DFT results

| Compound | Space group | Functional | Result |
|---|---|---|---|
| CdTe | #160 | GGA-PBEsol | volume of the unit cell (hexagonal axes) 1230 Å³; number of atoms in the cell 36 |
| Mn₁₆NaO₃₂ | #6 | r2SCAN+U | volume of the unit cell 545.4 Å³; number of atoms in the cell 49 |
| CdSr₄S₅ | #139 | PET-OMat-S (machine-learned potential) | volume of the unit cell 532.6 Å³; number of atoms in the cell 20 |
| Dy₄PbTe₃ | #65 | r2SCAN+rVV10 | volume of the unit cell (Z = 2) 468.0 Å³; volume per atom 29.25 Å³ |